We ran DFT-r2SCAN on Cu1 Gd3 S7 Si1 in P6₃, no. 173 and found that its calculated density is 5.31 g/cc, its energy relative to the most stable decomposition products is -48 meV/atom and its E_coh per atom is 5.20 eV atom⁻¹.
We ran PBE0 on C2 Na1 O6 Sm1 in Pmc2₁, no. 26 and found that its calculated density is 4.31 g/cc and its energy relative to the most stable decomposition products is -6 meV/atom.